Simulation summary

formula; space group; theory; result
BaMo6Te3S3; P-6; r2SCAN+rVV10; volume of the unit cell (Z = 1) 322.4 Å³
AlZn₂CuS₄; Pnma; B3LYP; "volume of the unit cell (32 atoms) 656.6 Å³; volume per atom 20.52 Å³"
cubic BAs; F-43m; r2SCAN meta-GGA; "volume of the unit cell 109.5 Å³; number of formula units Z 4"
TiBaP₂O₈; P3̄m1; MACE-MPA-0 (machine-learned potential); volume of the unit cell (Z = 1) 176.4 Å³
ZrWSe5; I4mm; PET-OMat-S (machine-learned potential); "volume of the unit cell (Z = 2) 578.7 Å³; volume per atom 41.34 Å³"
Ru₄CoRh₃; P2/m; SevenNet-0 (machine-learned potential); volume of the unit cell (Z = 1) 109.5 Å³
cadmium hafnate; R3̄; DFT (PBEsol); volume of the unit cell (hexagonal axes, Z = 6) 390.1 Å³
WSe2; P-62c; optB86b-vdW; "volume of the unit cell 1679 Å³; number of atoms in the cell 78"
Au₂YMg; Fm3̄m; DFT (PBEsol); "volume of the unit cell 319.2 Å³; number of formula units Z 4"
Rb3Li3Zn2CdS6; F222; PET-MAD-S 1.6 (machine-learned potential); volume of the unit cell (Z = 4) 1357 Å³
Sc2ZnAl; Cmmm; r2SCAN+SOC; "volume of the unit cell 150.8 Å³; number of atoms in the cell 8"
PtGe₆S₂Se₅; C2/m; DFT (PBEsol); "volume of the unit cell 578.3 Å³; number of atoms in the cell 28"
AlGaMgS₄; I4̄; r2SCAN meta-GGA; volume of the unit cell (14 atoms) 310.1 Å³
Sc3ZrN4; Cmmm; r2SCAN+rVV10; volume of the unit cell (16 atoms) 183.4 Å³
VSi; Pnma; PET-OMAD-S (machine-learned potential); volume of the unit cell (Z = 4) 102.5 Å³
BaCu2F8; I422; r2SCAN meta-GGA; "volume of the unit cell 357.1 Å³; number of atoms in the cell 22"